Simulation summary

Calculations on rhombohedral NiTe (R-3m) with r2SCAN+rVV10 yield a unit cell volume (hexagonal axes, 12 atoms) of 252.5 Å³.

Calculations on hexagonal SnInAg (P6_3mc) with DFT (LDA) yield a conventional cell volume of 139.4 Å³, a number of atoms in the cell of 6 and a volume per atom of 23.23 Å³.

Calculations on monoclinic Hf7Sc2N10 (C2/m) with DFT-r2SCAN yield a unit cell volume of 458.3 Å³ and a number of atoms in the cell of 38.

Calculations on CaMn2O3 (Cmmm) with DFT-r2SCAN yield a cell volume V of 148.4 Å³ and a number of formula units Z of 2.

Calculations on tetragonal InPt9Hf2 (P4/mmm) with DFT-PBEsol yield a volume of the unit cell (Z = 1) of 189.6 Å³.

Calculations on orthorhombic Ti2GeO5 (Pbca) with r2SCAN+U yield a unit cell volume of 768.6 Å³ and a number of atoms in the cell of 64.

Calculations on tetragonal CrMoN (P4/nmm) with DFT-PBE yield a unit cell volume (Z = 2) of 64.32 Å³ and a volume per atom of 10.72 Å³.

With DFT-r2SCAN, we obtain for tetragonal Os2Ru4Nd3P6 (I-4m2) a unit cell volume of 508.5 Å³, a number of atoms in the cell of 30 and a volume per atom of 16.95 Å³.

With DFT-PBEsol, we obtain for cubic K (Fm-3m) a volume of the conventional unit cell (4 atoms) of 282.0 Å³.

Calculations on cubic AlAg3 (Fm-3m) with LAK yield a unit cell volume (16 atoms) of 291.3 Å³.

Calculations on HfZr3CN3 (R3m) with DFT-PBE yield a unit cell volume (hexagonal axes) of 294.5 Å³ and a number of atoms in the cell of 24.

With r2SCAN+SOC, we obtain for tetragonal GaIn2Zr3 (P4/mmm) a cell volume (6 atoms) of 125.0 Å³.

With DFT-PBEsol, we obtain for TaGaCo2 (I4/mmm) a unit-cell volume (8 atoms) of 101.6 Å³.

Calculations on cubic Laves phase Ir2La with DFT-PBEsol yield a unit cell volume (Z = 8) of 445.6 Å³.

Calculations on tetragonal Pt2CoFe (P4/mmm) with DFT-r2SCAN yield a volume of the unit cell (4 atoms) of 54.60 Å³.

Calculations on tetragonal Zn4RbAs3 (P4/mmm) with r2SCAN+rVV10 yield a unit cell volume of 175.2 Å³ and a number of atoms in the cell of 8.

With BEEF-vdW, we obtain for orthorhombic Pt6Fe2MnMg3 (Cmmm) (remark: not the ground state) a unit cell volume of 369.4 Å³ and a number of formula units Z of 2.

With DFT (LDA), we obtain for SnSi3Ge4 (Cm) a unit cell volume of 705.7 Å³ and a number of atoms in the cell of 32.

With PET-OMAD-S+D3(BJ) (machine-learned potential), we obtain for trigonal GaInAs2 (P3m1) a unit-cell volume of 98.70 Å³ and a number of formula units Z of 1.

With PET-OMat-S (machine-learned potential), we obtain for OsAl2B2 (P4/mbm) a cell volume of 105.4 Å³ and a number of formula units Z of 2.

With r2SCAN+U, we obtain for tetragonal V3MgO4 (I4/mmm) a conventional cell volume (16 atoms) of 159.0 Å³ and a volume per atom of 9.940 Å³.

With rVV10, we obtain for monoclinic GeSn2Se6 (C2/m) a unit cell volume of 464.9 Å³, a number of formula units Z of 2 and a volume per atom of 25.83 Å³.

Calculations on K2O2 (Cmce) with BEEF-vdW yield a conventional cell volume of 324.5 Å³, a number of formula units Z of 4 and a volume per atom of 20.28 Å³.

Calculations on orthorhombic AlNi4Sc (Cmmm) with DFT-r2SCAN yield a conventional cell volume (12 atoms) of 156.0 Å³.

With DFT (LDA), we obtain for MnCN2 (P63/mmc) (remark: not the ground state; doubtful: it relaxed to a cell whose proportions differ from the given one's by over 8%) a volume of the unit cell (8 atoms) of 66.83 Å³ and a volume per atom of 8.354 Å³.

Calculations on trigonal VZrI6 (P-31m) with rVV10 (remark: not the ground state) yield a unit cell volume of 298.0 Å³, a number of formula units Z of 1 and a volume per atom of 37.25 Å³.

With DFT (LDA), we obtain for trigonal PtRb2Ge2 (P-3m1) a cell volume V (Z = 1) of 193.1 Å³.

With MACE-MPA-0 (machine-learned potential), we obtain for orthorhombic Ni6PdFe5 (Cmmm) a unit cell volume of 282.6 Å³ and a number of formula units Z of 2.

With PET-OMAD-S+D3(BJ) (machine-learned potential), we obtain for rock-salt MgTe a unit cell volume (8 atoms) of 195.9 Å³.

With DFT-r2SCAN, we obtain for monoclinic Al5Ga5Ag2 (C2/m) a unit cell volume of 423.1 Å³, a number of formula units Z of 2 and a volume per atom of 17.63 Å³.

With r2SCAN+rVV10, we obtain for hexagonal Pt2SeS3 (P6_3mc) a unit cell volume of 480.7 Å³ and a number of formula units Z of 4.

Calculations on GeZrO4 (P-4m2) with DFT-PBE yield a unit cell volume (6 atoms) of 66.16 Å³ and a volume per atom of 11.03 Å³.